MoTiCN (P-3m1) by PET-MAD-S 1.6 (machine-learned potential) => elastic modulus C44 159.9 GPa, VRH Poisson's ratio 0.223, polycrystalline longitudinal sound velocity 8.350 km/s, vt (polycrystal) 4.987 km/s, Debye temperature from elastic wave velocities 756.6 K
SrNi2P2O8 (R-3) by DFT-HSE06 => theoretical min. direct gap 5.62 eV
Au4RhTi (Cm) by DFT-r2SCAN => E_f -0.24 eV per atom
Ca3AgIn12 (P4/mmm) by DFT-r2SCAN => real part of the dielectric function at 633 nm -29, imaginary part of the dielectric function at 633 nm 18
Zn2Mo (Fd-3m) by DFT-r2SCAN => mean atoms-in-molecules (AIM) charge on Mo 0.31 e, mean atoms-in-molecules (AIM) charge on Zn -0.16 e
Cu3VTe2S2 (Cmm2) by r2SCAN+SOC (remark: The undoped crystal's own electrons and holes change the coefficient by 10 μV/K or more up to 10¹⁸ per cm³ at 600 K and up to 10¹⁹ at 900 K, and the second set's often at heavier doping and lower temperature too. Those values hang on the gap, and on giving electrons and holes the same relaxation time. r2SCAN usually makes a gap too narrow) => intrinsic a-axis thermopower at 600 K 383 μV K⁻¹, intrinsic a-axis thermopower at 900 K 288 μV K⁻¹, undoped thermopower at 600 K with ∇T along b 397 μV K⁻¹, undoped thermopower at 900 K with ∇T along b 337 μV K⁻¹, intrinsic c-axis thermopower at 600 K 361 μV K⁻¹, intrinsic c-axis thermopower at 900 K 267 μV K⁻¹
Ir4NiLa2Si3 (P-4m2) by DFT-r2SCAN => shear elastic modulus 64.9 GPa, E-modulus 173 GPa, ν 0.34, mass per unit volume 11.3 g/cm^3, hydrostatic bulk modulus 176 GPa, elastic anisotropy index Aᵁ 0.07
ZrMg5 (C2/m) by DFT-r2SCAN => minimum Mg–Mg interatomic distance 3.11 Å, minimum Zr–Zr interatomic distance 3.11 Å
PbRh2Se4O12 (P1) by DFT-r2SCAN => E_above_hull 0.0 meV per atom, cohesive energy 3.97 eV per atom, mass per unit volume 5.72 g/cm^3, ΔEf with SOC -0.903 eV per atom
Na4KI5 (R-3m) by DFT-r2SCAN => lowest zone-center optical phonon frequency (negative if imaginary) 29.37 cm^-1
Ba8PtO2 (C2/m) by r2SCAN+rVV10 => D(EF) 0.61 per eV per atom
ZnPtMg (Amm2) by DFT-r2SCAN => D(EF) with spin-orbit interaction 0.24 per eV per atom, spin-orbit-corrected cohesive energy E_coh 3.39 eV per atom
Rb2H3PO8Se (Pc) by DFT-HSE06 => theoretical min. direct gap 6.49 eV, theoretical band gap in the presence of spin-orbit coupling 6.43 eV
TaHf3C2As2 (P3m1) by DFT-r2SCAN => Ta–C nearest-neighbor distance 2.26 Å, Hf–C nearest-neighbor distance 2.31 Å, Ta–As nearest-neighbor distance 2.65 Å, Hf–As nearest-neighbor distance 2.71 Å
CuMnBaAs2 (I-4m2) by DFT-r2SCAN => reflectance (λ = 450 nm) 34 %, reflectance (λ = 550 nm) 34 %, reflectance (λ = 633 nm) 31 %, reflectance (λ = 650 nm) 30 %
Ca4Bi6O13 (Amm2) by DFT-r2SCAN (remark: signs depend on the cell's orientation) => EO coefficient r51 -5.80 pm/V, EO coefficient r23 -1.16 pm/V, EO coefficient r33 -1.09 pm/V, EO coefficient r42 0.88 pm/V, EO coefficient r13 -0.21 pm/V
PuLa3K4S8 (R-3m) by r2SCAN+rVV10 => μ_Pu 4.75 μ_B
F (Cmce), pressurized to 3 GPa by HSE06+D3 => lowest zone-center optical phonon frequency (negative if imaginary) 36.12 cm^-1
PtKS2O9 (P-1) by DFT-r2SCAN => spin-orbit-corrected cohesive energy E_coh 4.15 eV per atom
Sc3Ca2Sb4 (P21/c) by r2SCAN+rVV10 => stiffness coefficient c46 3.0 GPa
BaPdCr2O8 (P-3), O 1s core level, reference: IrO2, in space group 136 by DFT-r2SCAN => VBM-referenced binding energy (BE) 529.15 eV, core-level shift -0.85 eV, initial-state shift -1.56 eV, screening contribution to the core-level shift 0.71 eV
amorphous Al2SiO5, Cl on O's site, mean over sites, Fermi level at the valence band's top, against Cl2 molecules and O2 molecules by DFT-HSE06 (remark: this method failed its lab check; a learned potential made the glass; HSE06 spreads holes too much in silica; the carrier often lies away from the defect) => formation energy E^f[X^q] at q = 0 5.49 eV, formation energy E^f[X^q] at q = -1 9.56 eV
AlPt2TiSr(001) surface (I-4m2), Sr termination above Pt by DFT-r2SCAN => workfunction 2.03 eV
In3Zn3Mg10 (P-62m) by DFT-r2SCAN => number of interstitial electrons per formula unit 0.18